Task: estimate the DFT-r2SCAN result for Co2CaAs2 [I4/mmm].
Answer: reflectance (450 nm) 36 %, reflectance (550 nm) 48 %, reflectance (633 nm) 50 % and reflectance (650 nm) 50 %

Task: estimate the DFT-r2SCAN result for BaTi2As2 [I4/mmm].
Answer: interband ε2 (3 eV) 7.0 and interband ε2 (5 eV) 12

Q: What does MS-PBEl give for ordered Si0.5Sn0.5 [P6_3mc] (under biaxial strain of +1% in the (0001) plane)?
A: The volume is 28.0 Å³ per atom.

Task: estimate the DFT-r2SCAN result for Nb4Ge2CN [P-3m1].
Answer: unscreened plasma energy of free electrons 4.68 eV, least unscreened plasma energy over polarisations 4.54 eV, lowest plasmon 20.64 eV, plasmonic quality −ε1/ε2 at 633 nm 0.23, sunlight absorbed by an opaque piece 40 % and daylight through a 10 nm film 22 %